{"formula": "Zr₁₂CdTlC₆Te₄", "sg": "P3", "xc": "r2SCAN meta-GGA", "unit cell volume [Å³]": 439.2, "number of atoms in the cell": 24}
{"formula": "AgCuNiSn intermetallic", "sg": "Pmm2", "xc": "PET-OMat-S (machine-learned potential)", "remark": "doubtful: it relaxed to a cell whose proportions differ from the given one's by over 8%", "unit cell volume (Z = 2) [Å³]": 124.2, "volume per atom [Å³]": 15.52}